r2SCAN+U+rVV10 predicts that Y2NiMnO6 [P21/c] has a volumetric mass density of 5.98 g/cc and a decomposition energy ΔE<sub>d</sub> (compound minus competing phases) of -42 meV/atom.

r2SCAN+rVV10 predicts that Ca<sub>2</sub>Sc<sub>2</sub>CSb<sub>2</sub> [I4/mmm] has a volumetric mass density of 4.34 g/cc, an atomisation energy per atom of 4.87 eV atom⁻¹ and a DOS(E<sub>F</sub>) of 0.023 per eV per atom.

r2SCAN+rVV10 predicts that Ag2AuLiTe2 [I4122] has a volumetric mass density of 8.09 g/cc and an atomisation energy per atom of 3.13 eV atom⁻¹.

r2SCAN+rVV10 gives HgZnTeCl<sub>2</sub> [P2<sub>1</sub>/m] (spin-unpolarized) a volumetric mass density of 5.41 g/cc and an atomisation energy per atom of 2.34 eV atom⁻¹.

r2SCAN+rVV10 predicts that Zn<sub>2</sub>Se<sub>4</sub>O<sub>9</sub> [C2] has a volumetric mass density of 4.86 g/cc and an atomisation energy per atom of 3.67 eV atom⁻¹.

r2SCAN meta-GGA gives LaYOs4P4 [P4/mmm] a volumetric mass density of 10.91 g/cc, a decomposition energy ΔE<sub>d</sub> (compound minus competing phases) of 53 meV/atom, an atomisation energy per atom of 6.28 eV atom⁻¹ and a DOS(E<sub>F</sub>) of 0.35 per eV per atom.

r2SCAN meta-GGA predicts that RbTiTaO5 [P21/m] has a volumetric mass density of 5.24 g/cc and an atomisation energy per atom of 6.49 eV atom⁻¹.

Measurements on HgTe (zincblende, F-43m) find a density of 8.1 g/cm³ (300 K). r2SCAN+D4 gives cinnabar mercury telluride a volumetric mass density of 8.66 g/cc and a decomposition energy ΔE<sub>d</sub> (compound minus competing phases) of 23 meV/atom.

r2SCAN meta-GGA gives ZnFeInO4 [R3m] a volumetric mass density of 6.03 g/cc, a decomposition energy ΔE<sub>d</sub> (compound minus competing phases) of 10 meV/atom and an atomisation energy per atom of 4.56 eV atom⁻¹.

r2SCAN meta-GGA gives La<sub>2</sub>GdAu<sub>3</sub>In<sub>3</sub> intermetallic [Amm2] a volumetric mass density of 10.21 g/cc, a decomposition energy ΔE<sub>d</sub> (compound minus competing phases) of 7 meV/atom, an atomisation energy per atom of 4.10 eV atom⁻¹ and a DOS(E<sub>F</sub>) of 0.45 per eV per atom.

r2SCAN meta-GGA predicts that TiMoS (titanium molybdenum sulfide) [P4/nmm] has a volumetric mass density of 5.91 g/cc, an atomisation energy per atom of 5.42 eV atom⁻¹ and a DOS(E<sub>F</sub>) of 0.432 per eV per atom.

r2SCAN+rVV10 gives TaNiTe (tantalum nickel telluride) [P2<sub>1</sub>/m] a volumetric mass density of 10.33 g/cc, a decomposition energy ΔE<sub>d</sub> (compound minus competing phases) of 117 meV/atom, an atomisation energy per atom of 5.52 eV atom⁻¹ and a DOS(E<sub>F</sub>) of 0.56 per eV per atom.

In experiments on LuCuSe2 (trigonal, P-3), the density is 7.35 g/cm³ (X-ray). r2SCAN+rVV10 gives LuCuSe<sub>2</sub> (lutetium copper selenide) [P2<sub>1</sub>/c] a volumetric mass density of 8.22 g/cc, a decomposition energy ΔE<sub>d</sub> (compound minus competing phases) of 39 meV/atom and an atomisation energy per atom of 4.86 eV atom⁻¹.

Measurements on CdSiAs2 (I-42d) find a density of 5.12 g/cm³ (chalcopyrite, 298 K, X-ray). r2SCAN meta-GGA predicts that chalcopyrite CdSiAs2 [I-42d] has a volumetric mass density of 5.04 g/cc, a decomposition energy ΔE<sub>d</sub> (compound minus competing phases) of -48 meV/atom and an atomisation energy per atom of 3.07 eV atom⁻¹.

r2SCAN+rVV10 gives BaNi<sub>2</sub>Ge<sub>2</sub> (barium nickel germanide) [Cmcm] a volumetric mass density of 6.59 g/cc, a decomposition energy ΔE<sub>d</sub> (compound minus competing phases) of -26 meV/atom, an atomisation energy per atom of 4.56 eV atom⁻¹ and a DOS(E<sub>F</sub>) of 0.32 per eV per atom.

r2SCAN+D4 gives LuAgOSe [P4bm] a volumetric mass density of 8.95 g/cc and a decomposition energy ΔE<sub>d</sub> (compound minus competing phases) of 48 meV/atom.

r2SCAN+rVV10 gives LiHgAs2O6 [R-3] a volumetric mass density of 6.04 g/cc, a decomposition energy ΔE<sub>d</sub> (compound minus competing phases) of 3 meV/atom and an atomisation energy per atom of 3.99 eV atom⁻¹.

r2SCAN+rVV10 gives Rb<sub>3</sub>HfSbS<sub>2</sub> [Cm] a volumetric mass density of 4.30 g/cc and an atomisation energy per atom of 3.73 eV atom⁻¹.

r2SCAN+rVV10 predicts that Cs<sub>2</sub>Ag<sub>3</sub>I<sub>7</sub> (cesium silver iodide) [Pm] has a volumetric mass density of 5.07 g/cc, a decomposition energy ΔE<sub>d</sub> (compound minus competing phases) of 36 meV/atom and an atomisation energy per atom of 2.49 eV atom⁻¹.

In experiments on Pb2MgWO6 (C2221), the density is 9190 kg/m³. r2SCAN+rVV10 gives Pb<sub>2</sub>MgWO<sub>6</sub> (lead magnesium tungstate) [Cm] a volumetric mass density of 8.92 g/cc and an atomisation energy per atom of 5.46 eV atom⁻¹.

r2SCAN+rVV10 gives KCu<sub>2</sub>VSe<sub>4</sub> (potassium copper vanadium selenide) [Ama2] a volumetric mass density of 4.62 g/cc, a decomposition energy ΔE<sub>d</sub> (compound minus competing phases) of -3 meV/atom and an atomisation energy per atom of 3.92 eV atom⁻¹.

In the lab, GdCl3 (P63/m) shows a density of 4.52 g/cm³. r2SCAN meta-GGA gives GdCl<sub>3</sub> (gadolinium chloride) [R-3c] a volumetric mass density of 3.72 g/cc, a decomposition energy ΔE<sub>d</sub> (compound minus competing phases) of 29 meV/atom and an atomisation energy per atom of 4.55 eV atom⁻¹.

r2SCAN+U gives SrMn(AsO<sub>4</sub>)<sub>2</sub> [P-3] a volumetric mass density of 4.58 g/cc and a decomposition energy ΔE<sub>d</sub> (compound minus competing phases) of 58 meV/atom.

r2SCAN meta-GGA gives Pb<sub>3</sub>AsSe<sub>2</sub> [P-3m1] a volumetric mass density of 8.35 g/cc, a decomposition energy ΔE<sub>d</sub> (compound minus competing phases) of 86 meV/atom, an atomisation energy per atom of 3.13 eV atom⁻¹ and a DOS(E<sub>F</sub>) of 0.56 per eV per atom.

r2SCAN+rVV10 gives PbS<sub>2</sub> (lead(IV) sulfide) [P-3m1] a volumetric mass density of 6.18 g/cc and an atomisation energy per atom of 3.17 eV atom⁻¹.

Experiment gives Fe(OH)2 (hexagonal, P-3m1) a density of 3.4 g/cm³ (298 K). r2SCAN+U+rVV10 predicts that Fe(OH)<sub>2</sub> (ferrous hydroxide) [P2<sub>1</sub>] has a volumetric mass density of 3.74 g/cc and a decomposition energy ΔE<sub>d</sub> (compound minus competing phases) of 19 meV/atom.

r2SCAN+U+rVV10 predicts that FeWCl6 [C2/c] has a volumetric mass density of 3.88 g/cc and a decomposition energy ΔE<sub>d</sub> (compound minus competing phases) of -11 meV/atom.

Experimentally, CoSbS (P213) has a density of 7.08 g/cm³ (ullmannite type, 298 K, high-pressure modification, X-ray density). r2SCAN meta-GGA gives CoSbS (cobalt antimony sulfide) [P2<sub>1</sub>3] a volumetric mass density of 7.12 g/cc, a decomposition energy ΔE<sub>d</sub> (compound minus competing phases) of 21 meV/atom and an atomisation energy per atom of 3.76 eV atom⁻¹.

rev-vdW-DF2 gives HfTe<sub>3</sub> (hafnium tritelluride) [C2/m] a volumetric mass density of 8.12 g/cc, a decomposition energy ΔE<sub>d</sub> (compound minus competing phases) of 205 meV/atom and a DOS(E<sub>F</sub>) of 0.29 per eV per atom.

r2SCAN meta-GGA predicts that Ca<sub>3</sub>SiBr [P3m1] has a volumetric mass density of 2.38 g/cc and an atomisation energy per atom of 3.21 eV atom⁻¹.

r2SCAN+U gives Cu<sub>2</sub>CoF<sub>9</sub> (copper cobalt fluoride) [P-3m1] a volumetric mass density of 3.75 g/cc and a decomposition energy ΔE<sub>d</sub> (compound minus competing phases) of 36 meV/atom.

DFT (PBEsol) gives ScGa2AlN4 [Cmmm] a volumetric mass density of 5.781 g/cc, an average nearest-neighbor distance of 2.080 angstrom, a lattice parameter a of 6.016 angstrom, a unit-cell edge length b of 8.462 angstrom, a c-axis lattice parameter of 3.018 angstrom and an avg. NN distance at the Ga site (6 neighbors) of 2.127 angstrom.